Computed values

Calculations on MnSb₄S₇ [C2/m] with r2SCAN+rVV10 yield a 11 component of the elastic stiffness tensor in Voigt notation of 69.9 GPa, a 12 component of the elastic stiffness tensor in Voigt notation of 32.5 GPa, a 13 component of the elastic stiffness tensor in Voigt notation of 16.2 GPa, a 22 component of the elastic stiffness tensor in Voigt notation of 104 GPa, a 23 component of the elastic stiffness tensor in Voigt notation of 16.2 GPa and a 33 component of the elastic stiffness tensor in Voigt notation of 36.0 GPa.

Calculations on the Pd₂Ta(100) surface [Immm] (film thickness 4.3 Å) with PBEsol yield a DOS near E_F (about ±0.2 eV) of 0.959 states/eV per atom.

With r2SCAN with HSE06 band edges, we obtain for a missing S atom in CuLa₃GeS₇ [P6₃] (6c position, (x, y, z) = (0.11, 0.59, 0.73)) (remark: further charges may be stable) a transition level (2+/0) above E_v of 0.79 eV and a transition level (2+/0) below E_c of 1.91 eV.

Calculations on V₃O₁₀As [P-4m2] with r2SCAN+rVV10 yield a hole effective mass in the ab plane of 1.6 m_e and a hole mass parallel to the c-axis of 3.7 m_e.

With r²SCAN, we obtain for Ag substituting for Cu in CuTa2O6 [Imm2] (1 in 4) a theoretical widest gap in the density of states around E_F of 1.619 eV and a theoretical highest occupied to lowest unoccupied eigenvalue gap of 0.000 eV. In the lab, undoped CuTa2O6 (phase not stated) shows a band gap of 2.4 eV.

With r2SCAN+rVV10, we obtain for Mg6RhBi2 [Immm] a Rh 4d projected DOS at the Fermi level (states/eV per Rh atom) of 0.13, a Bi 6s projected DOS at the Fermi level (states/eV per Bi atom) of 0.021 and a Bi 6p projected DOS at the Fermi level (states/eV per Bi atom) of 0.32.

Calculations on Sb on Te's site in zinc-blende CdTe [F-43m] with HSE06 (remark: further charges may be stable) yield a photoluminescence linewidth at room temperature for recombination of a conduction-band electron with the defect in charge state 0 of 0.27 eV.

With r²SCAN, we obtain for PtPdNi₆ [P4/mmm] a first-neighbor distance r(Ni–Ni) of 2.56 Å, a d_NN(Ni–Pd) of 2.56 Å and a d_NN(Ni–Pt) of 2.56 Å.

Calculations on Cu₃NiY₃ [C2/m] with r²SCAN yield an ε′(633 nm) of -8.3 and an imaginary part of the dielectric function at 633 nm of 16.

Calculations on an orthorhombic AlInN₂(010) [wurtzite (10-10)]/hexagonal AlN(11-20) stack with r2SCAN+rVV10 yield an interface separation energy of 1.84 J m⁻², a minimum interfacial distance of 1.62 Å and an interface dipole Δ of 0.14 eV.

With r2SCAN+rVV10, we obtain for the (011) surface of BaIn2Se4 [Fddd] (ending in Se over 3 Se, from the bulk band edges) a surface electron affinity χ of 3.9 eV.

With HSE06, we obtain for H in an interstitial position in Ba₂MgB₂O₆ [R-3m] a transition level (+/-) above E_v of 3.44 eV and a transition level (+/-) below E_c of 3.17 eV.

Calculations on ZnCuIrMg [F-43m] with r²SCAN yield an absorptive part of the interband relative permittivity at 0.5 eV of 85, an absorptive part of the interband relative permittivity at 0.75 eV of 31, an absorptive part of the interband relative permittivity at 1 eV of 24, an absorptive part of the interband relative permittivity at 1.25 eV of 23, an absorptive part of the interband relative permittivity at 1.5 eV of 15 and an absorptive part of the interband relative permittivity at 2 eV of 14.

With r²SCAN, we obtain for Cu₄LaAs₃ [P4/mmm] a free-carrier plasma energy without interband screening of 4.21 eV, a smallest principal value of unscreened ħω_p of 3.98 eV, a lowest plasmon frequency of 14.99 eV, a Q_LSP (−ε′/ε″) at 633 nm of 0.13, an opaque-surface solar absorptance α_sol of 46 % and a daylight transmittance of a 10 nm film of 43 %.

With r²SCAN, we obtain for PbKIF₂ [Cmcm] a conduction-band effective mass along c of 0.50 m_e, an electron effective mass along [100] of 0.84 m_e and an electron effective mass along b of 2.0 m_e.

Calculations on CsNa3P4O12·4H2O [Imm2] with r²SCAN (remark: signs depend on the cell's orientation) yield a lattice-mediated part of the Pockels coefficient r13 of -1.10 pm/V, a lattice-mediated part of the Pockels coefficient r42 of 0.79 pm/V, a lattice-mediated part of the Pockels coefficient r51 of -0.42 pm/V, a lattice-mediated part of the Pockels coefficient r23 of 0.30 pm/V and a lattice-mediated part of the Pockels coefficient r33 of -0.42 pm/V.

Calculations on dizirconium silicide (Zr₂Si) [P6₃/mmc] with rSCAN (remark: doubtful: it includes the strain energy of another functional's geometry) yield a formation energy from the elements of -0.7 eV/atom. Experiment gives Zr2Si (CuAl2 type, I4/mcm) a formation enthalpy of -0.723 eV/atom (298 K).

With r²SCAN, we obtain for BaBiAlO4 [P21/m] (at 300 K) a median mean free path (MFP) of heat-conducting phonons of 7.6 nm, a median phonon group velocity (heat-carrying modes) of 1.7 km s⁻¹ and a median τ of heat-carrying phonons of 4.7 ps.

Calculations on W₅Nb₁₁ [Pm-3m] with r²SCAN yield an electronic density of states at the Fermi level N(E_F) of 1.00 per eV per atom.

Calculations on amorphous Fe₀.₇Co₀.₁₇Hf₀.₀₅B₀.₀₈ with r²SCAN (remark: a learned potential made the glass) yield a density of 8.307 g cm⁻³, an average coordination number of 12.5, an average bond distance of 2.565 Å and an energy of formation of 0.044 eV/atom.

With r2SCAN+rVV10, we obtain for AlCaSr₂O [P4/mmm] a logarithmic derivative of the magnetic moment with respect to volume of -0.10 and a bulk modulus −V(∂P/∂V) of 45.7 GPa.

With PBEsol+SOC, we obtain for Hg₂Li₂RbCsTe₄ [Cmm2] (remark: doubtful: it includes the strain energy of another functional's geometry) a formation energy from the elements of -0.7 eV/atom.

Calculations on Hf2CoGe [P21/m] with SevenNet-0 (machine-learned potential) (remark: doubtful: it relaxed to a cell whose proportions differ from the given one's by over 8%) yield a Hill-averaged shear modulus G_H of 27.50 GPa, a modulus of elasticity (Hill average) of 77.19 GPa, a ν_VRH of 0.403, a polycrystalline longitudinal sound velocity of 3.824 km s⁻¹, an aggregate shear-wave velocity V_S of 1.539 km s⁻¹ and a Debye temperature from elastic constants of 200.0 K.

Calculations on Ti₂GeWN₆ [P2₁/c] with r²SCAN yield a density of 6.32 g cm⁻³ and a cohesive energy E_c of 5.82 eV/atom.

With r²SCAN, we obtain for Zn₂LaBaGe₂ [P-3m1] a La quadrupolar coupling magnitude of 12.9 MHz, a highest nuclear quadrupole resonance frequency of lanthanum of 2.76 MHz, a zz component of the Zn electric-field-gradient tensor in its principal axis system of 6.11 ×10²¹ V/m², an EFG asymmetry (Zn) of 0.00, a Zn quadrupolar coupling magnitude of 18.0 MHz and a highest nuclear quadrupole resonance frequency of zinc of 5.40 MHz.

Calculations on CuPd₃Ba₂ [R-3m] with r²SCAN yield a Pd quadrupolar coupling magnitude of 209 MHz, a highest nuclear quadrupole resonance frequency of palladium of 59.4 MHz, a zz component of the Cu electric-field-gradient tensor in its principal axis system of -5.73 ×10²¹ V/m², an EFG asymmetry (Cu) of 0.00, a Cu quadrupolar coupling magnitude of 30.5 MHz and a highest nuclear quadrupole resonance frequency of copper of 15.2 MHz.

Calculations on PdCa₂As₂ [C2/m] with r²SCAN yield a Ca 3d projected DOS at the Fermi level (states/eV per Ca atom) of 0.16, a Pd 4d projected DOS at the Fermi level (states/eV per Pd atom) of 0.068, an As 4s projected DOS at the Fermi level (states/eV per As atom) of 0.029 and an As 4p projected DOS at the Fermi level (states/eV per As atom) of 0.21.

With r²SCAN, we obtain for AlScCs₂F₄Cl₄ [I4/mmm] a formation energy from the elements of -3.0 eV/atom.

Calculations on johannsenite (MnCaSi₂O₆) with r2SCAN+U yield a specific heat capacity at room temperature of 0.699 J/g·K.

With rMS-RPBEl, we obtain for V3C2 [R-3c] a DOS near E_F (about ±0.2 eV) of 0.644 states/eV per atom.

With r²SCAN, we obtain for TiLi₂Cs₂O₄ [P-1] a phonon free energy at 50 K of 58 meV atom⁻¹, a phonon free energy at 100 K of 54 meV atom⁻¹, a phonon free energy at 200 K of 39 meV atom⁻¹, a phonon free energy at 298 K of 16 meV atom⁻¹, a phonon free energy at 600 K of -91 meV atom⁻¹ and a phonon free energy at 1000 K of -289 meV atom⁻¹.

With r2SCAN+rVV10 with HSE06 band edges, we obtain for orthorhombic AlGaN₂(110) [wurtzite (10-10)] with a trigonal SnS₂(0001) overlayer an E_v(SnS₂) - E_v(AlGaN₂) of -0.223 eV and an E_c(SnS₂) - E_c(AlGaN₂) of -2.33 eV.